Computed values

crystal & space group & theory & result \\
\hline
hexagonal Bi$_3$Mn$_4$Pb & P6$_3$/mmc & r2SCAN & volume of the unit cell (16 atoms) 384.2 Å³ \\
cubic AlCuLiSc & F$\bar{4}$3m & PBEsol & volume of the unit cell (16 atoms) 236.2 Å³; volume per atom 14.76 Å³ \\
hexagonal GeMgSeTe & P$\bar{6}$m2 & rev-vdW-DF2 & volume of the unit cell 272.7 Å³; number of atoms in the cell 8; volume per atom 34.09 Å³ \\
cubic AlCoFeTi & F$\bar{4}$3m & r2SCAN & volume of the unit cell (Z = 4) 191.3 Å³ \\